| formula | space group | theory | formation energy [eV/atom] |
|---|---|---|---|
| TiHf5Zr3 intermetallic | P-62m, no. 189 | r²SCAN+rVV10 | 0.04 |